First-principles data

formula  space group  theory  result
orthorhombic La(CN2)F  Pmmm  HSE06  volume of the conventional unit cell 103.2 Å³; number of formula units Z 1; volume per atom 20.64 Å³
rhombohedral YGa3S6  R-3  r2SCAN  volume of the conventional unit cell (hexagonal axes, Z = 3) 626.1 Å³; volume per atom 20.87 Å³
rhombohedral VNi2Si3  R3m  r2SCAN  volume of the conventional unit cell (hexagonal axes) 237.2 Å³; number of formula units Z 3
monoclinic ordered RuNi3Si1.5Ge0.5  Pm  PBEsol  volume of the conventional unit cell 138.9 Å³; number of atoms in the cell 12